{"formula": "Cr2VSe4", "sg": "#12", "xc": "DFT (r2SCAN)", "E_hull [meV/atom]": 0.0, "cohesion energy [eV atom⁻¹]": 4.03, "density ρ [g/cm3]": 5.70}
{"formula": "Ca4GeSe5", "sg": "#79", "xc": "r2SCAN+rVV10", "E_hull [meV/atom]": 36, "cohesion energy [eV atom⁻¹]": 4.52, "density ρ [g/cm3]": 4.10}
{"formula": "CsRb2LaF6", "sg": "#12", "xc": "DFT (r2SCAN)", "E_hull [meV/atom]": 61, "cohesion energy [eV atom⁻¹]": 4.63, "density ρ [g/cm3]": 3.81}
{"formula": "Hg(HF)2(AsF6)2", "sg": "#2", "xc": "r2SCAN+rVV10", "E_hull [meV/atom]": 1, "cohesion energy [eV atom⁻¹]": 3.34, "density ρ [g/cm3]": 4.32, "formation energy per atom including spin-orbit coupling [eV atom⁻¹]": -2.077}
{"formula": "Rb2CdNp3O12", "sg": "#15", "xc": "DFT (r2SCAN)", "E_hull [meV/atom]": 55, "cohesion energy [eV atom⁻¹]": 5.30, "density ρ [g/cm3]": 5.91, "formation energy per atom including spin-orbit coupling [eV atom⁻¹]": -2.585}
{"formula": "InSiSe3", "sg": "C2/m", "xc": "r2SCAN+rVV10", "E_hull [meV/atom]": 112, "cohesion energy [eV atom⁻¹]": 3.62, "density ρ [g/cm3]": 4.98}
{"formula": "YAuTe2", "sg": "#160", "xc": "r2SCAN+rVV10", "E_hull [meV/atom]": 76, "cohesion energy [eV atom⁻¹]": 4.29, "density ρ [g/cm3]": 7.24, "formation energy per atom including spin-orbit coupling [eV atom⁻¹]": -0.997}
{"formula": "HgIn2Ga2Cl6", "sg": "#2", "xc": "r2SCAN+rVV10", "E_hull [meV/atom]": 47, "cohesion energy [eV atom⁻¹]": 2.85, "density ρ [g/cm3]": 4.13, "formation energy per atom including spin-orbit coupling [eV atom⁻¹]": -1.022}
{"formula": "C13H15ClO7", "sg": "#1", "xc": "r2SCAN+rVV10", "E_hull [meV/atom]": 212, "cohesion energy [eV atom⁻¹]": 4.81, "density ρ [g/cm3]": 1.64}
{"formula": "Ca3Rh(CN)3", "sg": "#176", "xc": "DFT (r2SCAN)", "E_hull [meV/atom]": 40, "cohesion energy [eV atom⁻¹]": 5.61, "density ρ [g/cm3]": 3.11}
{"formula": "KUGeO5", "sg": "C2/c", "xc": "r2SCAN+U", "E_hull [meV/atom]": 5, "density ρ [g/cm3]": 5.61}
{"formula": "LiAg2AsSe4", "sg": "#82", "xc": "r2SCAN+rVV10", "E_hull [meV/atom]": 53, "cohesion energy [eV atom⁻¹]": 3.05, "density ρ [g/cm3]": 5.17}
{"formula": "KMgNpCl6", "sg": "P-31c", "xc": "r2SCAN+U", "E_hull [meV/atom]": 45, "density ρ [g/cm3]": 3.10}
{"formula": "SbAsTeSe2", "sg": "#160", "xc": "r2SCAN+rVV10", "E_hull [meV/atom]": 6, "cohesion energy [eV atom⁻¹]": 2.92, "density ρ [g/cm3]": 5.97, "formation energy per atom including spin-orbit coupling [eV atom⁻¹]": -0.158}
{"formula": "Na3Sc2V3O12 garnet", "xc": "DFT (r2SCAN)", "E_hull [meV/atom]": 0.0, "cohesion energy [eV atom⁻¹]": 5.86, "density ρ [g/cm3]": 3.37}
{"formula": "AcMgAgP2", "sg": "P3m1", "xc": "DFT (r2SCAN)", "E_hull [meV/atom]": 0.0, "cohesion energy [eV atom⁻¹]": 3.98, "density ρ [g/cm3]": 5.96, "formation energy per atom including spin-orbit coupling [eV atom⁻¹]": -1.004}